Calculated properties

r²SCAN with HSE06 band edges run on Mg4ZrN4 [P-1], substitutional Co on the Zr site (Co_Zr) finished: ZPL energy for hole capture by the -1 charge state = 1.64 eV, Franck–Condon shift for hole capture at charge -1 = 0.56 eV, mean phonon energy of the q → q + 1 hole-capture transition with q = -1 = 56 meV, lower limit on the Huang–Rhys factor for hole capture by a center of charge -1 = 10.1, classical barrier height Eb for nonradiative h⁺ capture at q = -1 = 0.52 eV, PL peak position for radiative hole capture by the -1 charge state = 1.08 eV
r²SCAN+rVV10 shifted to the HSE06 gap run on RbMg2Cl5 [Cmcm] finished: refractive index n (λ → ∞) = 1.69, electronic part of the relative permittivity (εel) = 2.87, refractive index n (λ = 589 nm) = 1.71, static electronic birefringence = 0.008, birefringence Δn at 589 nm = 0.009, Abbe number (νd) = 50
r²SCAN run on Mn10FeCo [Cmmm], 2 + 2 superlattice (remark: doubtful: it relaxed to a cell whose proportions differ from the given one's by over 8%) finished: DOS near EF (about ±0.4 eV) = 0.774 states/eV per atom, near-EF spin polarization = -14.69 %, maximum spin magnetic moment on a single atom = 3.733 μ_B
r²SCAN run on Ag4HgGe2S7 [Cc] (remark: signs depend on the cell's orientation) finished: electronic term of the EO tensor element r33 = 3.09 pm/V, electronic term of the EO tensor element r21 = 2.63 pm/V, electronic term of the EO tensor element r62 = 2.45 pm/V, electronic term of the EO tensor element r51 = -1.98 pm/V, electronic term of the EO tensor element r13 = -2.03 pm/V, electronic term of the EO tensor element r23 = 0.28 pm/V
r²SCAN+U run on Cu2Pa4O11 [C2/c], (100) slab finished: surface formation energy = 0.89 J/m²
r²SCAN run on Ca2Pt3CuSi4 [P-4m2] finished: Ca 3d projected DOS at the Fermi level (states/eV per Ca atom) = 0.36, Pt 5d projected DOS at the Fermi level (states/eV per Pt atom) = 0.25, Cu 3d projected DOS at the Fermi level (states/eV per Cu atom) = 0.15, Si 3p projected DOS at the Fermi level (states/eV per Si atom) = 0.43
r²SCAN run on PtSi3P2 [P1] finished: average Pt Bader charge = -1.27 e, average Si Bader charge = 1.36 e, average P Bader charge = -1.41 e
GW (G₀W₀@r²SCAN) run on zincblende BeS [F-43m] finished: calculated band gap = 4.88 eV; vs experimental value: band gap = 5.5 eV
r²SCAN run on Sc5TiAu6 [Immm] finished: mean Bader atomic volume of scandium = 10.8 Å^3, mean Bader atomic volume of titanium = 13.6 Å^3, mean Bader atomic volume of gold = 26.9 Å^3
r²SCAN run on NdAgAs2 [P4/nmm] finished: band center ε_4p − EF of occupied As states = -2.53 eV
r²SCAN run on HfNi14Ga [P4/mmm] finished: Ga 4p orbital occupancy per atom = 2.7, band center ε_4p − EF of occupied Ga states = -4.32 eV
r²SCAN run on Ir2Pt [P-3m1] finished: volume per atom = 14.6 Å^3/atom
GGA-PBEsol run on wurtzite InSb [P63mc], +4.5% shear strain between [0001] and [1-100] finished: lowest optical phonon frequency at Γ (imaginary shown as negative) = 27.71 1/cm
BLYP run on Pt5Pd [P4/mmm] finished: formation energy from the elements = -0.01 eV per atom
r²SCAN run on Sr3Y2Ge3O12 [Ia-3d] finished: mean on-site interatomic force constant (IFC) for Sr = 126 N/m, mean on-site interatomic force constant (IFC) for Y = 255 N/m, mean on-site interatomic force constant (IFC) for Ge = 547 N/m, mean on-site interatomic force constant (IFC) for O = 215 N/m
HSE06+SOC run on TiSe3 [P21/m] finished: σ/τ (undoped, best-conducting axis, 300 K) = 0.0012 ×10¹⁸ per Ω m s, σ/τ (undoped, best-conducting axis, 600 K) = 0.30 ×10¹⁸ per Ω m s, σ/τ (undoped, best-conducting axis, 900 K) = 2.4 ×10¹⁸ per Ω m s, undoped electrical conductivity normalised by relaxation time τ (second principal axis, 300 K) = 0.00026 ×10¹⁸ per Ω m s, undoped electrical conductivity normalised by relaxation time τ (second principal axis, 600 K) = 0.070 ×10¹⁸ per Ω m s, undoped electrical conductivity normalised by relaxation time τ (second principal axis, 900 K) = 0.63 ×10¹⁸ per Ω m s
r²SCAN run on TiNb2Mo4Al [R-3m], (10-10) slab, 3.9 Å film finished: work function φ = 3.87 eV
r²SCAN+rVV10 shifted to the HSE06 gap run on Cs2LiCl3 [C2/c] finished: direct-transition absorption onset at α = 1 × 10⁴ cm⁻¹ = 6.57 eV, calculated absorption threshold measured from the band-gap energy = 0.11 eV, direct-transition absorption onset at α = 10 × 10⁴ cm⁻¹ = 7.28 eV, 589 nm absorption coefficient due to k-conserving transitions = 0.00 per μm, photovoltaic efficiency limit of a 0.5 μm film from direct optical transitions = 0.0 %
r²SCAN run on CaPdAs2 [Cmcm] finished: bulk elastic modulus = 62 GPa
r²SCAN+rVV10 run on Na2S(111) [Fm-3m]/CdS(110) [F-43m] junction finished: work of separation = 0.529 J/m², shortest nearest-neighbour distance across the interface = 2.50 Å, interface dipole potential = -2.36 eV
r²SCAN, from the optical spectrum run on Nb4V2Si5 [Ibam] finished: plasma frequency of the Drude term = 2.65 eV
r²SCAN run on Y4PdCu3 [Pmm2] finished: reflectance (λ = 450 nm) = 44 %, reflectance (λ = 550 nm) = 55 %, reflectance (λ = 633 nm) = 60 %, reflectance (λ = 650 nm) = 62 %
HSE06+SOC run on Ba3In2O5Te [P4/mmm], holes finished: thermoelectric power at 900 K and a carrier density of 1e+18 cm⁻³ = -126 μV K⁻¹, thermoelectric power at 900 K and a carrier density of 1e+19 cm⁻³ = 209 μV K⁻¹, thermoelectric power at 900 K and a carrier density of 1e+20 cm⁻³ = 265 μV K⁻¹, thermoelectric power at 900 K and a carrier density of 1e+21 cm⁻³ = 127 μV K⁻¹
HSE run on MgZrN2 [I41/amd], (101) slab, 4.0 Å film (remark: doubtful) finished: surface formation energy = 1.41 J/m²